Simulation summary

Crystal & Symmetry & Method & Imaginary part of the interband dielectric function at 0.5 eV & Imaginary part of the interband dielectric function at 0.75 eV & Imaginary part of the interband dielectric function at 1 eV & Imaginary part of the interband dielectric function at 1.25 eV & Imaginary part of the interband dielectric function at 1.5 eV & Imaginary part of the interband dielectric function at 2 eV \\
\hline
YScAl & P6̄2m, no. 189 & r2SCAN & 29 & 20 & 19 & 33 & 26 & 14 \\